First-principles data

Calculations on KAsSe2 (space group Cc) with r²SCAN + spin-orbit coupling yield a spin splitting ΔEVB of 67 meV and a CB spin splitting of 6 meV.